First-principles data

According to r2SCAN+U, SrLaCoSbO6 (space group Pc) has a total magnetic moment per atom of 0.0 Bohr magnetons per atom.